Ba$_2$PdF$_6$ (Cmce, No. 64) by r2SCAN meta-GGA -> second-order elastic constant C$_{44}$ 24.6 GPa, second-order elastic constant C$_{55}$ 14.6 GPa, second-order elastic constant C$_{66}$ 14.7 GPa
Ga3BP4 (P-4m2), Zn substituting for Ga (site 2 of 2), 1 in 12 by HSE06 hybrid DFT -> calculated largest E$_g$ near the Fermi energy 1.162 eV, calculated E$_{LUMO}$ − E$_{HOMO}$ 0.000 eV